Calculated properties

* I4/m Ba2CaWO6(112) on F-43m GaAs(110): r²SCAN+rVV10 work of separation 0.940 J/m², shortest distance across 1.88 Å, interface dipole -0.775 eV
* CdCN2 (11-20) on a LaScO3 (100) substrate: r²SCAN+rVV10 work of separation 1.22 J/m², shortest distance across 2.07 Å, interface dipole -0.53 eV
* orthorhombic SrZrO3 (010) on a monoclinic Ga2O3 (100) substrate: r²SCAN+rVV10 work of separation 1.96 J/m², shortest distance across 1.99 Å, interface dipole -1.45 eV
* Bi2Te3 (0001) on a MgO (100) substrate: r²SCAN+rVV10 work of separation 0.32 J/m², shortest distance across 3.42 Å, interface dipole 0.05 eV
* Ti-terminated 312 MAX-type Ti3AlC2 (0001) with a K (110) overlayer: r²SCAN+rVV10 work of separation 1.05 J/m², work of adhesion (at most twice the metal's surface energy) 0.26 J/m², contact angle 0 degrees, spacing 3.37 Å
* Sb (01-15) on a MnBi (10-11) substrate: r²SCAN+rVV10 work of separation 1.17 J/m², shortest distance across 2.69 Å, contact potential 0.593 eV
* CuPd(110) on Mo2N(101) (anti-anatase structure): r²SCAN+rVV10 work of separation 3.20 J/m², work of adhesion (at most twice the metal's surface energy) 3.20 J/m², contact angle 50 degrees, spacing 1.80 Å
* NaF (100) on a cubic SrZrO3 (100) substrate: r²SCAN+rVV10 work of separation 0.75 J/m², shortest distance across 2.25 Å, interface dipole -0.75 eV
* Ag (111) on a FeSi2 (201) substrate: r²SCAN+rVV10 (remark: this method failed a lab check: work of separation) work of separation 2.15 J/m²
* Ga7Te10 (01-12) on a GaAs (110) substrate: r²SCAN+rVV10 work of separation 0.448 J/m², shortest distance across 2.42 Å
* Cmcm InI(010) on Fm-3m BaO(100): r²SCAN+rVV10 work of separation 0.482 J/m², shortest distance across 2.18 Å, interface dipole 1.51 eV
* Im-3m Li(100) on Pnma TiSi(210): r²SCAN+rVV10 work of separation 1.52 J/m², shortest distance across 2.48 Å, contact potential -1.44 eV
* Fm-3m NbN(100) on R-3 ZnPtF6(11-20): r²SCAN+rVV10 (remark: this method failed a lab check: work of separation) work of separation 3.00 J/m²
* Fm-3m Cu(111) on Fd-3m Si(111): r²SCAN+rVV10 (remark: this method failed a lab check: work of separation) work of separation 3.01 J/m²
* HfW2 (100) on a triclinic HfZrO4 (001) [baddeleyite (001)] substrate: r²SCAN+rVV10 (remark: this method failed a lab check: work of separation) work of separation 3.00 J/m²
* SnF3 (110) on a MnO2 (110) substrate: r²SCAN+rVV10 work of separation 1.08 J/m², shortest distance across 1.99 Å, interface dipole -2.22 eV
* Pd(111) on Ta2O5(100) (B-type pentoxide structure): r²SCAN+rVV10 (remark: this method failed a lab check: a work of adhesion's change between two substrates) work of separation 1.03 J/m², work of adhesion (at most twice the metal's surface energy) 1.03 J/m², contact angle 117 degrees
* P63/mmc V2AlC(0001) on Fd-3m LaRu2(111): r²SCAN+rVV10 work of separation 3.32 J/m², shortest distance across 2.22 Å, contact potential 2.69 eV
* I4/mcm Mo5Si3(100) on P-3m1 MgI2(0001): r²SCAN+rVV10 (remark: this method failed a lab check: work of separation) work of separation 0.519 J/m²
* K2Te (110) on a P (010) substrate: r²SCAN+rVV10 work of separation 0.353 J/m², shortest distance across 3.32 Å, interface dipole -0.911 eV
* NaH (100) on a SrTe (100) substrate: r²SCAN+rVV10 work of separation 0.41 J/m², shortest distance across 2.63 Å, interface dipole -0.66 eV
* F-43m ZnSe(110) on Pnma LaInO3(100): r²SCAN+rVV10 work of separation 1.14 J/m², shortest distance across 1.95 Å, interface dipole 1.27 eV
* MoN-terminated δ-MoN-type MoN (11−20) with a Co (0001) overlayer: r²SCAN+rVV10 (remark: this method failed its lab check) work of separation 3.46 J/m², work of adhesion (at most twice the metal's surface energy) 3.46 J/m², contact angle 69 degrees
* P63/mmc Be(10-11) on P4mm PbTiO3(100): r²SCAN+rVV10 (remark: this method failed a lab check: work of separation) work of separation 1.45 J/m²
* tugarinovite-type WO2 (100) with a CuZn (110) overlayer: r²SCAN+rVV10 work of separation 1.39 J/m², work of adhesion (at most twice the metal's surface energy) 1.39 J/m², contact angle 98 degrees, spacing 1.87 Å
* WC (10-10) on a Cu2ZnGeTe4 (001) substrate: r²SCAN+rVV10 (remark: this method failed a lab check: work of separation) work of separation 1.25 J/m²
* Pmc21 ScAlN2(010) [wurtzite (10-10)] on I4/mmm Ba2ZrS4(001): r²SCAN+rVV10 work of separation 1.65 J/m², shortest distance across 2.58 Å, interface dipole 0.36 eV
* Pt3Sn(111) on HfSiO4(101) (zircon structure): r²SCAN+rVV10 (remark: this method failed a lab check: a work of adhesion's change between two substrates) work of separation 1.36 J/m², work of adhesion (at most twice the metal's surface energy) 1.36 J/m², contact angle 102 degrees
* Ho2O3 (100) on a TiS3 (001) substrate: r²SCAN+rVV10 work of separation 0.67 J/m², shortest distance across 1.55 Å, interface dipole -0.88 eV
* P6/mmm NbB2(11-20) on Fdd2 TiP2S6(110): r²SCAN+rVV10 (remark: this method failed a lab check: work of separation) work of separation 1.37 J/m²
* Na2S5 (011) on a ferroelectric orthorhombic HfO2 (110) substrate: r²SCAN+rVV10 work of separation 0.73 J/m², shortest distance across 1.61 Å, interface dipole 0.16 eV
* La2O2S (01-11) on a monoclinic BiVO4 (11-1) substrate: r²SCAN+rVV10 work of separation 0.64 J/m², shortest distance across 2.11 Å, interface dipole -0.16 eV